## tetragonal MgPo6Te2 [P4/nmm]
r²SCAN results
ratio of the second-largest to the largest principal plasma energy: 1

## hexagonal HfN6 [P63/m]
r²SCAN results
ratio of the second-largest to the largest principal plasma energy: 0.81